Computed values

Formula  Space group  Functional  Remark  Result
Ba3CaFe2Se9  P3m1  HISS  not the ground state  volume of the conventional unit cell 425.3 Å³; number of formula units Z 1
tetragonal AlSe  No. 139  MS0  -  volume of the conventional unit cell (8 atoms) 160.6 Å³
AgIn2  R-3m  DFT (PBEsol)  -  volume of the conventional unit cell (hexagonal axes, 9 atoms) 198.9 Å³; volume per atom 22.10 Å³
triclinic Na2Ni7O14  No. 2  r2SCAN+U  -  volume of the conventional unit cell 536.8 Å³; number of atoms in the cell 46; volume per atom 11.67 Å³
tetragonal La3Si2  No. 127  DFT (PBE)  -  volume of the conventional unit cell (10 atoms) 279.6 Å³
orthorhombic Hg2Be3S2Te3  No. 44  PET-MAD-S 1.6 (machine-learned potential)  -  volume of the conventional unit cell 471.7 Å³; number of formula units Z 2
tetragonal Ir2TaGa  No. 139  DFT (PBEsol)  -  volume of the conventional unit cell (8 atoms) 118.5 Å³
cubic FeAl  No. 221  DFT-LDA  -  volume of the conventional unit cell (Z = 1) 22.20 Å³
cubic NbCoSi  No. 216  rSCAN  -  volume of the conventional unit cell 174.8 Å³; number of atoms in the cell 12
trigonal Ba3NiTa2O9  No. 164  hybrid DFT (HSE06)  -  volume of the conventional unit cell (Z = 1) 203.1 Å³; volume per atom 13.54 Å³
tetragonal MnFePd3Ni3  No. 99  MACE-MPA-0 (machine-learned potential)  -  volume of the conventional unit cell (Z = 1) 106.0 Å³
WN  Fm-3m  OFR2  -  volume of the conventional unit cell 81.38 Å³; number of formula units Z 4